Q: What does LDA give for monoclinic AlGaS2 [Cm, No. 8]?
A: The unit cell volume is 502.5 Å³ and the number of formula units Z is 6.

Q: What does SevenNet-0 (machine-learned potential) give for tetragonal LuMnNiGe2 [I-4m2, No. 119]?
A: The unit-cell volume is 160.8 Å³ and the number of formula units Z is 2.